First-principles data

| crystal | symmetry | theory | onset energy of fast electron-initiated impact ionization (G0W0) [eV] | computed G0W0 band gap used for the impact ionization rates [eV] | G0W0 onset energy for rapid impact ionization by hot holes [eV] | G0W0 quasiparticle lifetime of electrons 15 eV above the conduction band minimum [fs] |
|---|---|---|---|---|---|---|
| In2TeSe | P-6m2 | G0W0 from r2SCAN | 4.93 | 0.90 | 4.2 | 0.51 |